Calculated properties

According to r²SCAN, Na3CrNp2S6 in C2/m has a cell volume V of 532.3 Å³ and a number of atoms in the cell of 24.
At the r²SCAN level, ScB4 in P4/mbm shows a unit-cell volume (Z = 4) of 187.6 Å³ and a volume per atom of 9.380 Å³.
At the r²SCAN level, C14 ScMn2 in P6_3/mmc shows a unit cell volume of 207.6 Å³ and a number of atoms in the cell of 12.
At the GGA-PBEsol level, GaY2BN4 in P3m1 shows a unit cell volume (8 atoms) of 107.8 Å³.
At the r²SCAN level, Pa2MgSb2N2 in C2/m shows a conventional cell volume (14 atoms) of 284.6 Å³.
At the GGA-PBEsol level, Sn2SeTe in C2/m shows a unit-cell volume (16 atoms) of 457.7 Å³.
At the PET-OMAD-S (machine-learned potential) level, Zn2SnSiN4 in Pm shows a unit cell volume of 96.21 Å³ and a number of formula units Z of 1.
At the GGA-PBE level, MgCdZn2Se4 in Pm shows a unit cell volume of 206.6 Å³ and a number of formula units Z of 1.